DFT results

HSE03 run on Ni₃Pd₂Co₃ in P3m1 (remark: another spin order may be lower) finished: total magnetic moment = 8.60 μB per formula unit
r2SCAN meta-GGA run on Al₃Mn₂ in P4₁32 finished: total magnetic moment = 0.00 μB per formula unit
r2SCAN meta-GGA run on Cu₂CaTl₃F₉ in P3̄m1 finished: total magnetic moment = 2.00 μB per formula unit
r2SCAN+U run on YCaF₅ in P2₁/c finished: total magnetic moment = 0.00 μB per formula unit
HSE06 hybrid DFT run on Cd₃MgS₄ in P4̄3m finished: total magnetic moment = 0.00 μB per formula unit
r2SCAN+rVV10 run on SrGeO3 in Pm-3m finished: total magnetic moment = 0.00 μB per formula unit
DFT (PBE) run on FePtCo in Imm2 finished: total magnetic moment = 4.90 μB per formula unit
r2SCAN+U+rVV10 run on Cr₈Mg₃SbF₄₈ in P1̄ (remark: the magnetic order is undecided) finished: total magnetic moment = 11.00 μB per formula unit
r2SCAN+U run on MnLi₄OF₄ in I4/mmm finished: total magnetic moment = 0.00 μB per formula unit
r2SCAN meta-GGA run on Zr19N20 in R-3m finished: total magnetic moment = 0.00 μB per formula unit
r2SCAN meta-GGA run on ZnCu₂GeTe₂S₂ in C2 finished: total magnetic moment = 0.00 μB per formula unit
r2SCAN meta-GGA run on IrNiY₂ in Fm3̄m finished: total magnetic moment = 0.00 μB per formula unit
r2SCAN meta-GGA run on Ga2Al4O9 in C2/m finished: total magnetic moment = 0.00 μB per formula unit
r2SCAN meta-GGA run on Mg₂B₂O in R3̄m finished: total magnetic moment = 0.00 μB per formula unit
r2SCAN meta-GGA run on Re₂HfB in Pnma finished: total magnetic moment = 0.00 μB per formula unit
r2SCAN meta-GGA run on CdAg₂GeO₄ in P1̄ finished: total magnetic moment = 0.00 μB per formula unit
r2SCAN meta-GGA run on MnVSi₂ in F4̄3m (remark: doubtful; another spin order may be lower) finished: total magnetic moment = 0.8 μB per formula unit
r2SCAN+rVV10 run on In₅As₃Se₃ in Pmm2 finished: total magnetic moment = 0.00 μB per formula unit
r2SCAN meta-GGA run on Ta₆InS₈ in P3̄ finished: total magnetic moment = 0.00 μB per formula unit
r2SCAN+rVV10 run on CdCs₄Sb₄As₁₀ in C2 finished: total magnetic moment = 0.00 μB per formula unit
r2SCAN meta-GGA run on ThNH in P4/nmm finished: total magnetic moment = 0.00 μB per formula unit
r2SCAN+U+rVV10 run on FeCaKCl₅ in C2/c finished: total magnetic moment = 0.00 μB per formula unit
BEEF-vdW run on Ta2WMoCo8 in P3m1 (remark: another spin order may be lower) finished: total magnetic moment = 6.56 μB per formula unit
DFT (PBE) run on GaRuTcU in F4̄3m finished: total magnetic moment = 0.7 μB per formula unit